First-principles data

When Ag incorporated on the Ir sublattice in D019 Ir3W (1 in 18) is calculated with HSE06, the substitutional energy is 2.59 eV.
We ran optPBE-vdW on B incorporated on the C sublattice (site 2 of 2) in Ga2Hf5C3 (C2/m) (1 in 9) (remark: doubtful: it includes the strain energy of another functional's geometry) and found that its substitutional energy is 1.34 eV.
We ran r2SCAN on W substituting for Ta (site 4 of 5) in Ta5NbC3 (P3m1) (1 in 20) and found that its substitutional energy is 0.96 eV.
We ran r2SCAN on Pb incorporated on the Ir sublattice in IrTi3O (Cmcm) (1 in 6) and found that its substitutional energy is 2.97 eV.